Calculated properties

Formula	Space group	Method	Result
AlSBr	Pca2<sub>1</sub>	r2SCAN+rVV10	mean Bader basin volume (Al) 5.2 Å³; mean Bader basin volume (S) 32.8 Å³; mean Bader basin volume (Br) 40.9 Å³
Y<sub>4</sub>Si<sub>3</sub>	I-43d	r2SCAN	mean Bader basin volume (Y) 16.9 Å³; mean Bader basin volume (Si) 34.2 Å³
Lu<sub>2</sub>EuTe<sub>4</sub>	P2/m	r2SCAN+rVV10	mean Bader basin volume (Eu) 21.6 Å³; mean Bader basin volume (Lu) 15.8 Å³; mean Bader basin volume (Te) 45.9 Å³
InCo<sub>2</sub>Mg<sub>6</sub>	Immm	r2SCAN	mean Bader basin volume (Mg) 8.3 Å³; mean Bader basin volume (Co) 37.2 Å³; mean Bader basin volume (In) 48.2 Å³
InCu<sub>2</sub>Pd<sub>3</sub>	Cmmm	r2SCAN	mean Bader basin volume (Pd) 16.5 Å³; mean Bader basin volume (Cu) 11.5 Å³; mean Bader basin volume (In) 14.8 Å³
Ga<sub>6</sub>Sc<sub>2</sub>Ca	P6/mmm	r2SCAN	mean Bader basin volume (Ca) 13.1 Å³; mean Bader basin volume (Sc) 12.6 Å³; mean Bader basin volume (Ga) 21.7 Å³
TaSnAlO<sub>6</sub>	P-31c	r2SCAN	mean Bader basin volume (Al) 3.2 Å³; mean Bader basin volume (Sn) 10.0 Å³; mean Bader basin volume (Ta) 8.8 Å³; mean Bader basin volume (O) 12.4 Å³
CuAgF<sub>3</sub>	C2/m	r2SCAN+U	mean Bader basin volume (Ag) 18.2 Å³; mean Bader basin volume (Cu) 8.9 Å³; mean Bader basin volume (F) 12.3 Å³
Cs2Be2O3	P21/c	r2SCAN	mean Bader basin volume (Cs) 36.7 Å³; mean Bader basin volume (Be) 1.6 Å³; mean Bader basin volume (O) 21.3 Å³
C13H16O4S2	P21	r2SCAN+rVV10	mean Bader basin volume (C) 10.4 Å³; mean Bader basin volume (H) 6.4 Å³; mean Bader basin volume (O) 19.0 Å³; mean Bader basin volume (S) 6.8 Å³
Ni<sub>5</sub>SiS<sub>2</sub>	I4/mmm	r2SCAN+rVV10	mean Bader basin volume (Ni) 10.5 Å³; mean Bader basin volume (Si) 10.7 Å³; mean Bader basin volume (S) 20.6 Å³
Mg2GaSn	P4/mmm	r2SCAN	mean Bader basin volume (Mg) 7.3 Å³; mean Bader basin volume (Ga) 30.3 Å³; mean Bader basin volume (Sn) 39.2 Å³
CsAs2Te4	P1	r2SCAN+rVV10	mean Bader basin volume (Cs) 38.9 Å³; mean Bader basin volume (As) 27.1 Å³; mean Bader basin volume (Te) 41.7 Å³
HfMn2SiC	Cmcm	r2SCAN	mean Bader basin volume (Hf) 12.7 Å³; mean Bader basin volume (Mn) 11.2 Å³; mean Bader basin volume (Si) 15.3 Å³; mean Bader basin volume (C) 12.5 Å³
Ru<sub>4</sub>Sc<sub>11</sub>	Fm-3m	r2SCAN	mean Bader basin volume (Sc) 13.0 Å³; mean Bader basin volume (Ru) 38.3 Å³
PdNiW	Cmcm	r2SCAN	mean Bader basin volume (W) 14.2 Å³; mean Bader basin volume (Ni) 11.4 Å³; mean Bader basin volume (Pd) 14.8 Å³
Bi<sub>3</sub>PdCa<sub>3</sub>	C2/m	r2SCAN+rVV10	mean Bader basin volume (Ca) 15.5 Å³; mean Bader basin volume (Pd) 26.1 Å³; mean Bader basin volume (Bi) 42.3 Å³
Au<sub>2</sub>Gd	I4/mmm	r2SCAN	mean Bader basin volume (Gd) 16.2 Å³; mean Bader basin volume (Au) 24.0 Å³
Fe<sub>3</sub>Y<sub>2</sub>	Cmce	r2SCAN	mean Bader basin volume (Y) 17.1 Å³; mean Bader basin volume (Fe) 20.4 Å³
ZnAg<sub>3</sub>Mg<sub>4</sub>	R-3m	r2SCAN	mean Bader basin volume (Mg) 6.3 Å³; mean Bader basin volume (Ag) 30.1 Å³; mean Bader basin volume (Zn) 27.3 Å³
Fr2KH3	Immm	r2SCAN+rVV10	mean Bader basin volume (Fr) 45.2 Å³; mean Bader basin volume (K) 25.1 Å³; mean Bader basin volume (H) 20.0 Å³
ordered Mg<sub>0.5</sub>Cd<sub>0.5</sub>Se	I-42d	r2SCAN+rVV10	mean Bader basin volume (Mg) 6.8 Å³; mean Bader basin volume (Cd) 22.0 Å³; mean Bader basin volume (Se) 39.9 Å³
Ir<sub>2</sub>Y<sub>3</sub>Ge<sub>4</sub>	C2/m	r2SCAN	mean Bader basin volume (Y) 15.0 Å³; mean Bader basin volume (Ir) 25.6 Å³; mean Bader basin volume (Ge) 20.9 Å³
Ga<sub>2</sub>Ni<sub>7</sub>Ca<sub>3</sub>	R-3m	r2SCAN	mean Bader basin volume (Ca) 12.8 Å³; mean Bader basin volume (Ni) 16.1 Å³; mean Bader basin volume (Ga) 14.2 Å³
TcCsF<sub>5</sub>	Pmc2<sub>1</sub>	r2SCAN	mean Bader basin volume (Cs) 36.1 Å³; mean Bader basin volume (Tc) 10.6 Å³; mean Bader basin volume (F) 16.1 Å³
Fe<sub>2</sub>Rb<sub>3</sub>H<sub>9</sub>	P6<sub>3</sub>/mmc	r2SCAN	mean Bader basin volume (Rb) 28.7 Å³; mean Bader basin volume (Fe) 11.4 Å³; mean Bader basin volume (H) 10.9 Å³
MgNaAsTe<sub>3</sub>	P2<sub>1</sub>/m	r2SCAN+rVV10	mean Bader basin volume (Na) 10.2 Å³; mean Bader basin volume (Mg) 7.6 Å³; mean Bader basin volume (As) 21.6 Å³; mean Bader basin volume (Te) 46.8 Å³
TiBa<sub>2</sub>Se<sub>3</sub>S	Immm	r2SCAN+rVV10	mean Bader basin volume (Ba) 27.0 Å³; mean Bader basin volume (Ti) 9.3 Å³; mean Bader basin volume (Se) 34.9 Å³; mean Bader basin volume (S) 25.2 Å³
C16H12CdN2O8	P2/c	r2SCAN+rVV10	mean Bader basin volume (N) 10.2 Å³; mean Bader basin volume (H) 5.4 Å³; mean Bader basin volume (Cd) 16.4 Å³; mean Bader basin volume (C) 8.5 Å³; mean Bader basin volume (O) 17.5 Å³
Bi<sub>2</sub>RhSc<sub>6</sub>	P-62m	r2SCAN	mean Bader basin volume (Sc) 14.2 Å³; mean Bader basin volume (Rh) 40.1 Å³; mean Bader basin volume (Bi) 41.9 Å³
VNiFrF<sub>6</sub>	Imma	r2SCAN+U	mean Bader basin volume (Fr) 40.5 Å³; mean Bader basin volume (Ni) 8.7 Å³; mean Bader basin volume (V) 7.7 Å³; mean Bader basin volume (F) 14.1 Å³
Ca2LaAg3	P4/mmm	r2SCAN	mean Bader basin volume (Ca) 15.3 Å³; mean Bader basin volume (La) 24.6 Å³; mean Bader basin volume (Ag) 33.5 Å³